Cs₂Sn₂Cl₅I (Amm2, #38), +2% equibiaxial strain in (001) by hybrid DFT (HSE06) -> longest Cs bond length in the first coordination shell 3.969 Å, strain perpendicular to the (001) plane -0.903 %